K2Se4TlV in I-42m, -2% uniaxial strain along [001] by HSE06 → lowest optical phonon at the zone centre (negative if imaginary) 40.40 cm⁻¹
zinc-blende InP in F-43m, +2.4% uniaxial strain along [110] by r²SCAN → lowest optical phonon at the zone centre (negative if imaginary) 289.1 cm⁻¹, mean lattice thermal conductivity at 300 K 67.56 W/(m K), mean lattice thermal conductivity at 300 K with a single isotope of each element 68.17 W/(m K); vs experimental value: unstrained InP (zincblende, F-43m): thermal conductivity = 70 W/(m K) (298 K)
MgS7SeZn7 in P3m1 by PBEsol → lowest optical phonon at the zone centre (negative if imaginary) 28.28 cm⁻¹, mean lattice thermal conductivity at 300 K 13.68 W/(m K), lattice thermal conductivity across the c axis at 300 K 15.64 W/(m K), lattice thermal conductivity along the c axis at 300 K 9.764 W/(m K), mean lattice thermal conductivity at 300 K with a single isotope of each element 14.65 W/(m K)
Br2Cl4Rb2Zr in I4/m by r²SCAN → lowest optical phonon at the zone centre (negative if imaginary) 33.08 cm⁻¹
CoSi2Zr2 in C2/m by r²SCAN → lowest optical phonon at the zone centre (negative if imaginary) 127.5 cm⁻¹
HgK4Sb2 in R-3m by r²SCAN → lowest optical phonon at the zone centre (negative if imaginary) 23.94 cm⁻¹, mean lattice thermal conductivity at 300 K 0.847 W/(m K), lattice thermal conductivity across the c axis at 300 K 0.855 W/(m K), lattice thermal conductivity along the c axis at 300 K 0.831 W/(m K), mean lattice thermal conductivity at 300 K with a single isotope of each element 0.849 W/(m K)
NaS2Y in I4_1/amd by r²SCAN → lowest optical phonon at the zone centre (negative if imaginary) 98.71 cm⁻¹, mean electronic relative permittivity 5.101, long-wavelength refractive index (mean over directions) 2.259, birefringence (extraordinary less ordinary index) -0.040
Cl4Li2Pb in C2/m by r²SCAN → lowest optical phonon at the zone centre (negative if imaginary) 38.49 cm⁻¹, mean electronic relative permittivity 3.024, long-wavelength refractive index (mean over directions) 1.739